DFT results

formula	space group	functional	result
A15 Mo3Sn	Pm-3n	r2SCAN	electron-phonon coupling constant λ 0.468; electrons' mean free path at 300 K 5.712 nm
monoclinic Zr2Nb2Cr6CoNi	P2/m, #10	r2SCAN+rVV10	volume 14 Å³/atom